First-principles data

At the r²SCAN level, TlV4O10 (C2/m) shows a bulk modulus K of 67 GPa.
At the r²SCAN level, MgAg4Zn2Ga2 (C2/m) shows an orbital-resolved DOS at EF for Ag 4d (eV⁻¹ per Ag atom) of 0.047, an orbital-resolved DOS at EF for Zn 3d (eV⁻¹ per Zn atom) of 0.006, an orbital-resolved DOS at EF for Ga 4s (eV⁻¹ per Ga atom) of 0.098 and an orbital-resolved DOS at EF for Ga 4p (eV⁻¹ per Ga atom) of 0.38.
At the r²SCAN level, Tm2Au2In (P4/mbm) shows a minimum ħω_p over polarizations of 3.18 eV and an Ep,mid/Ep,max of the three principal plasma energies of 0.55.
At the r2SCAN+rVV10 level, the ZrSe2 monolayer/Rh(110) interface (remark: the sheet didn't stay whole) shows a rigid work of separation of 2.02 J m⁻², an interlayer distance of 2.00 angstrom, a WF of the contact of 4.54 eV and a change in E_vac after adding the 2D layer of 0.492 eV.